At the r2SCAN+U level, Li5Mn3Fe2O10 in P-1 shows a mean Bader charge (Li) of 0.90 e, a mean Bader charge (Mn) of 1.79 e, a mean Bader charge (Fe) of 1.86 e and a mean Bader charge (O) of -1.36 e.
At the DFT-HSE06 level, Mn6Fe3Co2Ni in Cm (+1% biaxial strain in the (001) plane) shows a calculated band gap of 0.00 eV.
According to r2SCAN+rVV10, ZnTe (110) covered by monoclinic MoO2 (10-1) (remark: this method failed a lab check: work of separation) has a work of separation of 0.50 J/m².
According to DFT-r2SCAN, FeCo7 in P-6m2 has a largest atomic moment of 2.87 μB, a magnetisation of 2.03 T, a size of the spin polarisation at Fermi level of 71 % and a lead of parallel spins over the best other order of 139 meV per magnetic atom.
At the DFT-r2SCAN level, Fe2Pd3Cu in P4/mmm shows a mean Bader basin volume (Fe) of 11.0 Å³, a mean Bader basin volume (Pd) of 16.1 Å³ and a mean Bader basin volume (Cu) of 11.3 Å³.
At the RPA@PBEsol level, VW3C2N2 in P3m1 (remark: doubtful: it includes the strain energy of another functional's geometry) shows a formation energy of -0.31 eV per atom.
At the r2SCAN+U level, CaVF4 in I4_1md shows a quadrupole coupling size (V) of 0.890 MHz and a highest NQR line (V) of 0.191 MHz.
At the DFT-r2SCAN level, ordered Ni3Ge0.5Si0.5 in P4/mmm shows a bulk modulus of 227 GPa.